Computed values

compound	space group	method	remark	mixing enthalpy with respect to Pnnm PbSe₂ and Pnnm PbS₂ [meV per atom]
Pb₂Se₃S	Pm	HSE06	doubtful: the cell and its end members may not have kept one structure	4.913